Computed values

Q: What does r²SCAN give for Ti5TaAl2C4 (P3m1)?
A: The resistivity from phonons at 300 K (in the basal plane) is 26.81 μΩ cm, the resistivity from phonons at 300 K (along c) is 103.1 μΩ cm, the electron-phonon coupling constant λ is 0.271 and the electrons' mean free path at 300 K is 7.529 nm.

Measurements on unstrained NbO (NaCl type, Pm-3m) find a resistivity of 13 μΩ cm (300 K).
Task: estimate the GGA-PBEsol result for niobium(II) oxide (Pm-3m) (+1% strain along the [111] axis, no transverse cell relaxation).
Answer: resistivity from phonons at 300 K (in the basal plane) 15.29 μΩ cm, resistivity from phonons at 300 K (along c) 15.43 μΩ cm, electron-phonon coupling constant λ 0.474 and electrons' mean free path at 300 K 8.867 nm

Q: What does r²SCAN give for TiPtSi (P63mc) (on the lattice of TiCoSi)?
A: The resistivity from phonons at 300 K (in the basal plane) is 32.12 μΩ cm, the resistivity from phonons at 300 K (along c) is 53.27 μΩ cm, the electron-phonon coupling constant λ is 0.302 and the electrons' mean free path at 300 K is 10.07 nm.

Task: estimate the GGA-PBEsol result for Hf3ZrC2N2 (P4mm) (constrained to the Hf3TiC2N2 lattice).
Answer: resistivity from phonons at 300 K (in the basal plane) 8.701 μΩ cm, resistivity from phonons at 300 K (along c) 19.62 μΩ cm, electron-phonon coupling constant λ 0.336 and electrons' mean free path at 300 K 13.62 nm

Task: estimate the r²SCAN result for TiGaAl (P4/nmm) (on the lattice of HfGaAl).
Answer: resistivity from phonons at 300 K (in the basal plane) 44.95 μΩ cm, resistivity from phonons at 300 K (along c) 36.23 μΩ cm, electron-phonon coupling constant λ 0.443 and electrons' mean free path at 300 K 4.839 nm

Task: estimate the GGA-PBEsol result for TaAl4 (R-3m).
Answer: resistivity from phonons at 300 K (in the basal plane) 11.36 μΩ cm, resistivity from phonons at 300 K (along c) 34.92 μΩ cm, electron-phonon coupling constant λ 0.562 and electrons' mean free path at 300 K 7.340 nm

Q: What does r²SCAN give for TiAuZn4 (P6/mmm)?
A: The resistivity from phonons at 300 K (in the basal plane) is 29.93 μΩ cm, the resistivity from phonons at 300 K (along c) is 15.85 μΩ cm, the electron-phonon coupling constant λ is 0.442 and the electrons' mean free path at 300 K is 5.388 nm.

Q: What does r²SCAN give for V2PdN (P63/mmc)?
A: The resistivity from phonons at 300 K (in the basal plane) is 20.24 μΩ cm, the resistivity from phonons at 300 K (along c) is 23.73 μΩ cm, the electron-phonon coupling constant λ is 0.415 and the electrons' mean free path at 300 K is 4.817 nm.

Task: estimate the r²SCAN result for CdB (R-3m) (constrained to the MgB lattice).
Answer: resistivity from phonons at 300 K (in the basal plane) 6.734 μΩ cm, resistivity from phonons at 300 K (along c) 6.500 μΩ cm, electron-phonon coupling constant λ 0.917 and electrons' mean free path at 300 K 16.87 nm

Task: estimate the r²SCAN result for CaScTiPt2 (I-4m2).
Answer: resistivity from phonons at 300 K (in the basal plane) 47.99 μΩ cm, resistivity from phonons at 300 K (along c) 47.40 μΩ cm, electron-phonon coupling constant λ 0.362 and electrons' mean free path at 300 K 4.058 nm

In experiments on unstrained Au (Fm-3m), the electron–phonon coupling constant is 0.13 (femtosecond pump-probe reflectivity). In experiments on unstrained Au (fcc, Fm-3m), the resistivity is 2.2 μΩ cm (293 K).
Task: estimate the GGA-PBEsol result for gold (Fm-3m) ((111) in-plane biaxial strain of +3%, no out-of-plane cell relaxation).
Answer: resistivity from phonons at 300 K (in the basal plane) 3.652 μΩ cm, resistivity from phonons at 300 K (along c) 3.367 μΩ cm, electron-phonon coupling constant λ 0.236 and electrons' mean free path at 300 K 25.41 nm

Q: What does GGA-PBEsol give for Ti2GaN MAX phase?
A: The resistivity from phonons at 300 K (in the basal plane) is 19.97 μΩ cm, the resistivity from phonons at 300 K (along c) is 21.20 μΩ cm, the electron-phonon coupling constant λ is 0.260 and the electrons' mean free path at 300 K is 8.618 nm.

Task: estimate the r²SCAN result for TaV5C3 (R3).
Answer: resistivity from phonons at 300 K (in the basal plane) 27.78 μΩ cm, resistivity from phonons at 300 K (along c) 22.96 μΩ cm, electron-phonon coupling constant λ 0.175 and electrons' mean free path at 300 K 10.56 nm

Task: estimate the r²SCAN result for SrCa2Ga (P4/mmm).
Answer: resistivity from phonons at 300 K (in the basal plane) 31.38 μΩ cm, resistivity from phonons at 300 K (along c) 21.15 μΩ cm, electron-phonon coupling constant λ 0.319 and electrons' mean free path at 300 K 6.857 nm

Task: estimate the r²SCAN result for HfAu5 (P-62m).
Answer: resistivity from phonons at 300 K (in the basal plane) 27.80 μΩ cm, resistivity from phonons at 300 K (along c) 20.11 μΩ cm, electron-phonon coupling constant λ 0.535 and electrons' mean free path at 300 K 5.920 nm

Q: What does r²SCAN give for HfIr2In (P4/mmm)?
A: The resistivity from phonons at 300 K (in the basal plane) is 30.47 μΩ cm, the resistivity from phonons at 300 K (along c) is 3.391 μΩ cm, the electron-phonon coupling constant λ is 0.144 and the electrons' mean free path at 300 K is 19.48 nm.

Task: estimate the GGA-PBEsol result for Pd2Ge (I4/mmm).
Answer: resistivity from phonons at 300 K (in the basal plane) 8.490 μΩ cm, resistivity from phonons at 300 K (along c) 5.022 μΩ cm, electron-phonon coupling constant λ 0.260 and electrons' mean free path at 300 K 19.56 nm

Task: estimate the r²SCAN result for Ni3Sn-type Ti3In.
Answer: resistivity from phonons at 300 K (in the basal plane) 97.77 μΩ cm, resistivity from phonons at 300 K (along c) 42.21 μΩ cm, electron-phonon coupling constant λ 0.298 and electrons' mean free path at 300 K 4.319 nm

Task: estimate the r²SCAN result for BaMg2Zn2 (I4/mmm).
Answer: resistivity from phonons at 300 K (in the basal plane) 21.80 μΩ cm, resistivity from phonons at 300 K (along c) 26.91 μΩ cm, electron-phonon coupling constant λ 0.544 and electrons' mean free path at 300 K 5.648 nm

Q: What does r²SCAN give for YTi3 (P63/mmc) (constrained to the YZr3 lattice) (remark: doubtful)?
A: The resistivity from phonons at 300 K (in the basal plane) is 144.0 μΩ cm, the resistivity from phonons at 300 K (along c) is 209.1 μΩ cm, the electron-phonon coupling constant λ is 0.925 and the electrons' mean free path at 300 K is 1.299 nm.

Task: estimate the r²SCAN result for BaLaZn4 (P6/mmm) (remark: doubtful).
Answer: resistivity from phonons at 300 K (in the basal plane) 91.12 μΩ cm, resistivity from phonons at 300 K (along c) 552.4 μΩ cm, electron-phonon coupling constant λ 2.619 and electrons' mean free path at 300 K 1.874 nm

Task: estimate the GGA-PBEsol result for AgSc4Zr (P4/mmm) (constrained to the MgSc4Zr lattice).
Answer: resistivity from phonons at 300 K (in the basal plane) 74.21 μΩ cm, resistivity from phonons at 300 K (along c) 162.3 μΩ cm, electron-phonon coupling constant λ 0.744 and electrons' mean free path at 300 K 1.847 nm